Formula  Space group  Method  Optical anisotropy Δn (ne − no)
AlZnIrTi  F-43m, cubic  AK13  0.000